Simulation summary

crystal; space group; case; method; result
Au2Sb; P63/mmc; Sn substituting for Sb, 1 in 8; r2SCAN+D3(BJ); density of states within about 0.4 eV of the Fermi level 0.353 states/eV per atom
YPdZn₄; F-43m; -; mTASK; density of states within about 0.4 eV of the Fermi level 0.469 states/eV per atom
UCo2Ni2In; Pm; -; r2SCAN meta-GGA; "density of states within about 0.4 eV of the Fermi level 1.029 states/eV per atom; energy relative to the Imm2 order -2.808 meV/atom"
TaNb₆Pd; I4/mmm; neutral palladium-on-tantalum antisite defect (Pd_Ta), 32-atom simulation cell; BEEF-vdW; density of states within about 0.4 eV of the Fermi level 0.972 states/eV per atom
Ba₅ZnCd₅; Amm2; -; r2SCAN meta-GGA; "density of states within about 0.4 eV of the Fermi level 0.867 states/eV per atom; energy of mixing from Ba5Zn6 and Ba5Cd6 in the P-6m2 structure 4.581 meV/atom"
MgWPd₆; P4/mmm; neutral magnesium-site vacancy (V_Mg), 32-atom simulation cell; r2SCAN meta-GGA; density of states within about 0.4 eV of the Fermi level 0.448 states/eV per atom
Y₄Zr₄Pb₃Sb; I4mm; -; vdW-DF-C09; density of states within about 0.4 eV of the Fermi level 0.833 states/eV per atom
Ir4Cu3O12; Im-3; Au substituting for Cu, 1 in 6; optB88-vdW; density of states within about 0.4 eV of the Fermi level 0.737 states/eV per atom
Pt9AuCu2; P4/mmm; -; r2SCAN+SOC; density of states within about 0.4 eV of the Fermi level 0.858 states/eV per atom
Ag₄CuIn; P3m1; -; DFT-LDA; density of states within about 0.4 eV of the Fermi level 0.275 states/eV per atom
ordered AgZnIn₀.₅Ga₀.₅; Pm; -; SCAN+rVV10; density of states within about 0.4 eV of the Fermi level 0.284 states/eV per atom
Ag₂ZnAlTe₄; Aem2; -; HSE06 hybrid DFT; density of states within about 0.4 eV of the Fermi level 0.371 states/eV per atom